DFT results

r2SCAN gives LaPt3Cu2 (P6/mmm, hexagonal) a volume of the conventional unit cell (6 atoms) of 104.0 Å³ and a volume per atom of 17.33 Å³.
PET-OMAD-S (machine-learned potential) predicts that Ta2WPtSi4 (Pm, monoclinic) has a volume of the conventional unit cell of 118.3 Å³ and a number of formula units Z of 1.
Stillinger-Weber (force field) predicts that Cd4Zn2SeS3Te2 (C2, monoclinic) has a volume of the conventional unit cell (Z = 2) of 632.5 Å³ and a volume per atom of 26.35 Å³.
r2SCAN gives PbHfO3 (Ima2, orthorhombic) a volume of the conventional unit cell (Z = 4) of 283.6 Å³ and a volume per atom of 14.18 Å³.
PBEsol+D3(BJ) predicts that Cd3Hg2Zn3S8 (P3m1, trigonal) has a volume of the conventional unit cell of 354.8 Å³ and a number of formula units Z of 1.
r2SCAN gives Mg14MnGa (Amm2, orthorhombic) a volume of the conventional unit cell (32 atoms) of 685.1 Å³.
SevenNet-0 (machine-learned potential) gives NiIn2 (Fm-3m, cubic) a volume of the conventional unit cell (12 atoms) of 239.3 Å³.
MACE-MPA-0 (machine-learned potential) predicts that GaAl2N3 (Cmc21, orthorhombic) has a volume of the conventional unit cell of 264.2 Å³, a number of formula units Z of 4 and a volume per atom of 11.01 Å³.
HSE06+D3 predicts that CsTa3O6(SeO3)2 (P-3m1) has a volume of the conventional unit cell of 274.7 Å³, a number of formula units Z of 1 and a volume per atom of 15.26 Å³.
r2SCAN predicts that Mn4Ni4SnAs3 (Pm) has a volume of the conventional unit cell of 173.2 Å³ and a number of atoms in the cell of 12.
r2SCAN gives SrGa2PtO6 (R-3, rhombohedral) a volume of the conventional unit cell (hexagonal axes) of 411.0 Å³, a number of formula units Z of 3 and a volume per atom of 13.70 Å³.
PET-OMat-S (machine-learned potential) gives Fe3C2Ge (P63/mmc, hexagonal) a volume of the conventional unit cell (12 atoms) of 117.9 Å³ and a volume per atom of 9.823 Å³.
vdW-DF3-opt1 gives La6Pt2Au (P-31m, trigonal) a volume of the conventional unit cell of 304.4 Å³ and a number of formula units Z of 1.
PBEsol predicts that ZnAlGaSe4 (Imma) has a volume of the conventional unit cell (28 atoms) of 596.5 Å³.
PBEsol gives CoRuHf3Si4 (Cm) a volume of the conventional unit cell (18 atoms) of 274.7 Å³ and a volume per atom of 15.26 Å³.
r2SCAN predicts that CdCN2 (R-3m, rhombohedral) has a volume of the conventional unit cell (hexagonal axes) of 159.7 Å³ and a number of formula units Z of 3.
MACE-MPA-0 (machine-learned potential) predicts that BaAgBi (P63/mmc) has a volume of the conventional unit cell of 201.9 Å³ and a number of atoms in the cell of 6.
r2SCAN gives Na2Hg3S4 (Pbca) a volume of the conventional unit cell of 865.1 Å³ and a number of atoms in the cell of 36.
PBEsol predicts that YSc3AlN5 (Cm, monoclinic) has a volume of the conventional unit cell (20 atoms) of 226.6 Å³ and a volume per atom of 11.33 Å³.
r2SCAN-L gives GaBP2 (Cmmm, orthorhombic) a volume of the conventional unit cell (16 atoms) of 265.3 Å³.
PBEsol predicts that NbZrC2 (P4/nmm, tetragonal) has a volume of the conventional unit cell (Z = 2) of 94.61 Å³ and a volume per atom of 11.83 Å³.
MACE-MPA-0 (machine-learned potential) gives BaPbZr2O6 (Amm2, orthorhombic) a volume of the conventional unit cell of 306.8 Å³, a number of atoms in the cell of 20 and a volume per atom of 15.34 Å³.
r2SCAN+D3(BJ) predicts that RuAgAuO5 (Imm2) has a volume of the conventional unit cell (Z = 2) of 230.7 Å³.
r2SCAN gives Al2SiS (I-42d, tetragonal) a volume of the conventional unit cell of 345.2 Å³, a number of atoms in the cell of 16 and a volume per atom of 21.57 Å³.